First-principles data

Within r²SCAN, VCo2B4 (#71) is found to have a unit cell volume (14 atoms) of 107.5 Å³. Within SevenNet-0 (machine-learned potential), SmSF (#166) is found to have a unit cell volume (hexagonal axes, Z = 6) of 370.8 Å³. Within GAM, CsAg2OCl (#123) is found to have a unit cell volume of 138.7 Å³ and a number of formula units Z of 1. Within r²SCAN, KAcO2 (R-3m) is found to have a unit cell volume (hexagonal axes, Z = 3) of 241.6 Å³. Within r²SCAN, Ni8GeSi2 (#71) is found to have a unit cell volume (Z = 2) of 242.9 Å³ and a volume per atom of 11.04 Å³. LaBiAl2O6 (#146) was studied in r²SCAN, where its unit cell volume (hexagonal axes, Z = 3) equals 328.5 Å³. Within r²SCAN, NaRa (#221) is found to have a unit cell volume of 115.4 Å³ and a number of atoms in the cell of 2. Within DFT-LDA, Bi4S3Te3 (P2/m) is found to have a unit cell volume of 287.6 Å³ and a number of formula units Z of 1. anti-CdI2-type Ti2O (P-3m1) was studied in DFT-LDA, where its unit cell volume (3 atoms) equals 34.78 Å³ and its volume per atom equals 11.59 Å³. Sr8ZnAl2 (#12) was studied in r²SCAN, where its unit cell volume equals 878.0 Å³ and its number of formula units Z equals 2. Within GFN1-xTB (tight binding), In4P2AsSb (#38) is found to have a unit cell volume of 458.3 Å³ and a number of atoms in the cell of 16. InAl3AsSb3 (#38) was studied in GGA-PBEsol, where its unit cell volume (16 atoms) equals 460.9 Å³ and its volume per atom equals 28.81 Å³.